Simulation summary

PET-OMat-S (machine-learned potential) gives Mg6AlGa (space group P4/mmm) a volume of the unit cell of 166.1 Å³ and a number of atoms in the cell of 8.

SevenNet-l3i5 (machine-learned potential) gives KScTi2O6 (space group Amm2) a unit-cell volume of 247.1 Å³, a number of atoms in the cell of 20 and a volume per atom of 12.36 Å³.

DFT-r2SCAN gives CaGd2O4 (space group Pnma) a unit cell volume (28 atoms) of 396.2 Å³.

DFT-r2SCAN gives AlInGa2Sb3As (space group Pm) a cell volume V of 231.4 Å³ and a number of formula units Z of 1.

DFT-PBEsol predicts that CePt (space group R-3m) has a unit cell volume (hexagonal axes, Z = 3) of 112.4 Å³.

PET-OMAD-S (machine-learned potential) gives stannic oxide (space group Ama2) a unit-cell volume (Z = 8) of 532.2 Å³.

DFT-r2SCAN predicts that Ti3CBi (space group Cmcm) has a unit-cell volume of 323.2 Å³ and a number of formula units Z of 4.

DFT (LDA) predicts that LiYAu4 (space group F-43m) has a unit-cell volume of 447.1 Å³, a number of atoms in the cell of 24 and a volume per atom of 18.63 Å³.

DFT-r2SCAN predicts that Zr4ZnIn (space group C2/m) has a unit cell volume of 256.9 Å³ and a number of formula units Z of 2.

DFT-r2SCAN predicts that NaBBr4 (space group I-42m) has a volume of the unit cell (12 atoms) of 347.3 Å³.

DFT-PBEsol gives CdNiOS (space group P4/nmm) a cell volume V (Z = 2) of 119.3 Å³.

DFT (LDA) predicts that B2 ruthenium monoaluminide (space group Pm-3m) has a unit-cell volume of 25.95 Å³ and a number of formula units Z of 1.